First-principles data

Crystal	Symmetry	Case	Functional	Result
monoclinic NiHf$_2$P(010)	P2$_1$/m, No. 11	3.6 Å film	PBEsol+DMFT	γ$_{el}$ 11.852 mJ/(mol K²)
LuInB2O6	R-3	-	DFT-PBEsol	average high-frequency dielectric constant 3.609; linear CTE α$_{avg}$ (300 K) 3.885 ppm/K; Grüneisen γ(300 K) 0.718; C$_p$ at 300 K 163.6 J/(mol K); S at 298.15 K 168.4 J/(mol K); zero-frequency electronic refractive index (directional average) 1.900